rev-vdW-DF2 gives monoclinic Au₂CaSnSe₂Te₂ (#5) (remark: doubtful: it relaxed to a cell whose proportions differ from the given one's by over 8%) a cell volume V of 484.5 Å³, a number of formula units Z of 2 and a volume per atom of 30.28 Å³. r2SCAN gives hcp yttrium a volume of the unit cell of 66.80 Å³, a number of atoms in the cell of 2 and a volume per atom of 33.40 Å³. r2SCAN predicts that orthorhombic dipotassium disulfide (#71) has a unit-cell volume of 261.7 Å³, a number of atoms in the cell of 8 and a volume per atom of 32.72 Å³. r²SCAN+rVV10 gives HfBBr (R3m) a unit cell volume (hexagonal axes, Z = 6) of 295.9 Å³. r2SCAN predicts that δ-vanadium(III) nitride has a unit cell volume of 69.24 Å³ and a number of formula units Z of 4. r2SCAN gives LiCu (R-3m) a cell volume V (hexagonal axes, Z = 9) of 250.6 Å³. PBEsol predicts that orthorhombic BiGa₂AlN₄ (#39) (remark: doubtful: it relaxed to a cell whose proportions differ from the given one's by over 8%) has a cell volume V of 417.0 Å³ and a number of atoms in the cell of 32. PBE+D3(BJ) gives 2H-tantalum disulphide (#194) a conventional cell volume (Z = 2) of 113.7 Å³. r2SCAN predicts that LaMnNiSi2 (I-4m2) has a cell volume of 173.2 Å³ and a number of atoms in the cell of 10. SCAN predicts that rhombohedral CoPt₃Si₈ (#166) has a conventional cell volume (hexagonal axes) of 532.8 Å³ and a number of atoms in the cell of 36. PBEsol gives PtSTe (F-43m) a unit cell volume of 1185 Å³ and a number of atoms in the cell of 48. PBE+D2 predicts that alpha-NiS (P63/mmc) has a volume of the unit cell of 51.98 Å³ and a number of formula units Z of 2. r2SCAN gives monoclinic PbLaAlS₄ (#11) a conventional cell volume of 342.9 Å³ and a number of atoms in the cell of 14. r²SCAN+U gives monoclinic CuNi₂F₆ (#12) a unit cell volume (54 atoms) of 610.7 Å³ and a volume per atom of 11.31 Å³. r²SCAN+rVV10 predicts that orthorhombic Mg₃O₂(TeO₃) (#31) has a conventional cell volume of 896.4 Å³ and a number of formula units Z of 8. LDA gives rhombohedral La₄Mn₇CoGe₄ (#160) a conventional cell volume (hexagonal axes, 48 atoms) of 870.5 Å³.